First-principles data

r2SCAN meta-GGA run on Mg2ZnBeSe4 in I-4, #82 finished: volume of the unit cell (Z = 2) = 365.9 Å³
r2SCAN meta-GGA run on SrNi2Si2 in I4/mmm, #139 finished: volume of the unit cell (10 atoms) = 167.7 Å³